Computed values

With PBEsol+DMFT, we obtain for Ni₅AuSn₆ (No. 148) (-1.5% biaxial strain in the (0001) plane) an electronic specific heat coefficient of 15.78 mJ/(mol K²).

Calculations on Nb₂CSeTe (No. 8) with PBEsol+DMFT yield an electronic specific heat coefficient of 2.425 mJ/(mol K²).

With PBEsol+DMFT, we obtain for Mo₃GeSi₅ (No. 107) (+1% biaxial strain in the (110) plane) an electronic specific heat coefficient of 1.917 mJ/(mol K²).

With PBEsol+DMFT, we obtain for Sc₃CoIn₂ (No. 123) an electronic specific heat coefficient of 17.388 mJ/(mol K²).

With PBEsol+DMFT, we obtain for Mo2RhPt (Pmmm) an electronic specific heat coefficient of 8.196 mJ/(mol K²).

With PBEsol+DMFT, we obtain for the (101̄1) surface of Ni₂AuSn₂Sb₂ (No. 166) (3.7 Å film) an electronic specific heat coefficient of 12.866 mJ/(mol K²).

With PBEsol+DMFT, we obtain for V₃ZnN₂ (No. 194) an electronic specific heat coefficient of 12.018 mJ/(mol K²).

With PBEsol+DMFT, we obtain for ZrTiZn₁₀ (No. 12) an electronic specific heat coefficient of 13.10 mJ/(mol K²).

With PBEsol+DMFT, we obtain for Pd₂CuSn (No. 123) an electronic specific heat coefficient of 4.712 mJ/(mol K²).

Calculations on BaTiAs₂ (No. 194) with PBEsol+DMFT yield an electronic specific heat coefficient of 2.288 mJ/(mol K²).

Calculations on NbVTe₄ (No. 164) (4 + 4 superlattice) with PBEsol+DMFT yield an electronic specific heat coefficient of 22.086 mJ/(mol K²).

With PBEsol+DMFT, we obtain for V₆IrAu (No. 200) an electronic specific heat coefficient of 27.504 mJ/(mol K²).

Calculations on Ni3Cu (Imm2) with PBEsol+DMFT yield an electronic specific heat coefficient of 63.64 mJ/(mol K²).

Calculations on FeCr2S4 (C2/m) (-1.6% biaxial strain in the (001) plane) with PBEsol+DMFT yield an electronic specific heat coefficient of 17.416 mJ/(mol K²).

With PBEsol+DMFT, we obtain for Pt₂Co₅Ni₃ (No. 156) an electronic specific heat coefficient of 203.2 mJ/(mol K²).

Calculations on Mo₂GaC (No. 187) with PBEsol+DMFT yield an electronic specific heat coefficient of 5.896 mJ/(mol K²).

With PBEsol+DMFT, we obtain for Ti₂CO (No. 164) an electronic specific heat coefficient of 5.904 mJ/(mol K²).

With PBEsol+DMFT, we obtain for W3TiSe4Te4 (Pmm2) an electronic specific heat coefficient of 8.10 mJ/(mol K²).

With PBEsol+DMFT, we obtain for Ti₂VSSe₅ (No. 156) (+4.5% shear strain between [11-20] and [1-100]) an electronic specific heat coefficient of 27.216 mJ/(mol K²).

With PBEsol+DMFT, we obtain for the (100) surface of NiZrGeAs (No. 129) (3.7 Å film) an electronic specific heat coefficient of 6.532 mJ/(mol K²).

Calculations on MgVSi (No. 129) (at 4 GPa) with PBEsol+DMFT yield an electronic specific heat coefficient of 4.083 mJ/(mol K²).

With PBEsol+DMFT, we obtain for Co₃CuAl₃ (No. 160) an electronic specific heat coefficient of 56.749 mJ/(mol K²).

Calculations on WPt₂Co (No. 63) with PBEsol+DMFT yield an electronic specific heat coefficient of 16.096 mJ/(mol K²).

With PBEsol+DMFT, we obtain for FeO₂ (No. 102) (+0.8% uniaxial strain along [100]) an electronic specific heat coefficient of 58.44 mJ/(mol K²).